First-principles data

r2SCAN meta-GGA gives Mo migration by the interstitial mechanism in ZrO2 (monoclinic, charge +2, unpaired electrons: 2) (remark: In HSE06 the form with 0 unpaired electrons is 0.13 eV lower, and its own barrier is 3.35 eV; this method missed its lab check) a migration barrier (along [1 0 1]) of 2.56 eV.
RPA+ on r²SCAN's orbitals predicts that Ni_i diffusion in corundum Al2O3 (2+ charge state, unpaired electrons: 2) (remark: By the program's test, r2SCAN's top is a crossing of two electronic states, and not a smooth saddle; this method missed its lab check) has a migration barrier (in all three dimensions) of 3.47 eV.
r2SCAN meta-GGA gives Nb-vacancy-assisted migration of Nb-site Co in bcc Nb (Im-3m) a migration barrier (in all three dimensions) of 1.46 eV, a top of the highest hop in which the guest moves of 1.46 eV, an activation energy of diffusion of 3.94 eV, a vacancy formation energy of 2.82 eV and a solute-vacancy binding energy (positive if they attract) of 0.34 eV. When Nb (Im-3m) is measured, the activation energy of diffusion is 3.06 eV (for Co).
r2SCAN meta-GGA predicts that H_i diffusion in zinc-blende GaAs (F-43m) (1+ charge state) has a migration barrier (in all three dimensions) of 0.67 eV.
r2SCAN meta-GGA predicts that Co-vacancy-assisted migration of Co-site Cu in fluorite-type CoSi2 (Fm-3m) has a migration barrier (in all three dimensions) of 2.65 eV and a top of the highest hop in which the guest moves of 2.65 eV.
HSE06 hybrid DFT gives N_i diffusion in hexagonal La2O3 (3- charge state) (remark: this method missed its lab check) a migration barrier (within the (0 0 1) plane) of 1.00 eV.
r2SCAN meta-GGA predicts that Hf-vacancy-assisted migration of Hf-site Y in polar orthorhombic HfO2 (Pca21) (5- charge state) (remark: The r2SCAN search in the smaller supercell gave a path whose top lies 0.7 eV above this path's highest saddle in that same cell; The guest and the vacancy have formal charges of one sign, so they may repel, and be kept together only by the definition) has a migration barrier (along [0 0 1]) of 2.36 eV, a top of the highest hop in which the guest moves of 2.24 eV, a upper bound on the migration barrier (within the (0 1 0) plane) of 2.90 eV and a upper bound on the migration barrier (in all three dimensions) of 4.23 eV.
RPA+ on r²SCAN's orbitals predicts that Ca_i diffusion in diamond-cubic Ge (2+ charge state) has a migration barrier (in all three dimensions) of 1.44 eV.
r²SCAN on a learned potential's paths predicts that Si migration by the interstitial mechanism in CaPtSi3 (I4mm) (path: the easiest) has a migration barrier of 0.21 eV.
CCSD(T) embedded in RPA+ predicts that K_i diffusion in wurtzite ZnO (1+ charge state) (remark: this method missed its lab check) has a migration barrier (within the (0 0 1) plane) of 0.41 eV.
r2SCAN meta-GGA predicts that H_i diffusion in fluorite-type CaF2 (Fm-3m) (1+ charge state) has a migration barrier (in all three dimensions) of 0.50 eV.
r2SCAN meta-GGA predicts that W_i diffusion in ordered crystalline InGaZnO4 (P2/m) (4+ charge state) (remark: In r2SCAN a form with the displaced host atom further from the guest, or the host further rearranged, lies up to 0.8 eV below the lowest compact form) has a migration barrier (along [0 1 0]) of 0.97 eV, a upper bound on the migration barrier (within the (0 0 1) plane) of 1.56 eV and a upper bound on the migration barrier (in all three dimensions) of 2.63 eV.
HSE06 hybrid DFT predicts that O migration by the interstitial mechanism in ZnS (F-43m) (zinc-blende, charge 0) has a migration barrier (in all three dimensions) of 1.69 eV.
HSE06 hybrid DFT gives Ar migration by the interstitial mechanism in ZrSiO4 (I41/amd) (zircon-type, charge 0) (remark: In r2SCAN a form with the displaced host atom further from the guest, or the host further rearranged, lies up to 0.2 eV below the lowest compact form) a migration barrier (along [0 0 1]) of 0.02 eV.
CCSD(T) embedded in RPA+ predicts that Br migration by the interstitial mechanism in Si (diamond-cubic, charge +1) (remark: The program warned of excitonic_instability at the lowest form or on the highest hop, so an electronic state may not be the lowest; At the highest saddle the closed shell isn't the lowest electronic state; If the spin changes on the way, to 2 unpaired electrons, the barrier in r2SCAN in the smaller cell could be as low as 1.60 eV; HSE06's gap at that k-point is only 0.20 eV in one structure, and the RPA is unsure at small gaps; The program warned of excitonic_instability; not checked against measurements) has a migration barrier (in all three dimensions) of 2.02 eV.
r2SCAN meta-GGA gives Hf migration by the interstitial mechanism in SnO (P4/nmm) (tetragonal, charge +2) (remark: r2SCAN's barrier changed by +0.37 eV from the smaller supercell to the larger, so it may not be converged in the cell's size; In r2SCAN a form with the displaced host atom further from the guest, or the host further rearranged, lies up to 0.5 eV below the lowest compact form) a migration barrier (within the (0 0 1) plane) of 2.23 eV.
r²SCAN on a learned potential's paths predicts that S_i diffusion in MnSn2S4 (manganese tin sulfide) (Imma) (path: the easiest) has a migration barrier of 0.30 eV.
RPA+ on HSE06's orbitals gives Ge migration by the interstitial mechanism in GaP (zinc-blende, charge 0) a migration barrier (in all three dimensions) of 0.92 eV.
r2SCAN meta-GGA gives N-vacancy-assisted migration of N-site F in WC-type TaN (P-6m2) a migration barrier (within the (0 0 1) plane) of 3.60 eV, a top of the highest hop in which the guest moves of 1.43 eV and a upper bound on the migration barrier (in all three dimensions) of 5.92 eV.
HSE06 hybrid DFT predicts that Cr_i diffusion in zinc-blende BAs (F-43m) (1+ charge state, unpaired electrons: 5) has a migration barrier (in all three dimensions) of 1.69 eV.
r2SCAN meta-GGA predicts that Cl_i diffusion in rutile GeO2 (P42/mnm) (1- charge state) (remark: In r2SCAN a form with the displaced host atom further from the guest, or the host further rearranged, lies up to 0.3 eV below the lowest compact form) has a migration barrier (along [0 0 1]) of 0.25 eV and a upper bound on the migration barrier (in all three dimensions) of 0.47 eV.
r2SCAN meta-GGA gives Co migration by the interstitial mechanism in MgO (Fm-3m) (rock-salt, charge +1, unpaired electrons: 2) a migration barrier (in all three dimensions) of 0.28 eV.
RPA+ on HSE06's orbitals gives H_i diffusion in rhombohedral YOF (1+ charge state) (remark: this method missed its lab check) a migration barrier (within the (0 0 1) plane) of 0.44 eV.
r2SCAN meta-GGA gives Fe migration by the interstitial mechanism in HfZrO4 (Pc) (ordered ferroelectric, charge +3, unpaired electrons: 1) (remark: If the spin changes on the way, to 3 unpaired electrons, the barrier in r2SCAN in the smaller cell could be as low as 2.37 eV; If the spin changes on the way, to 5 unpaired electrons, the barrier in r2SCAN could be as low as 2.23 eV; If the spin changes on the way, to 5 unpaired electrons, the barrier in HSE06 could be as low as 2.06 eV) a migration barrier (along [1 0 0]) of 3.12 eV and a upper bound on the migration barrier (within the (0 1 0) plane) of 3.44 eV.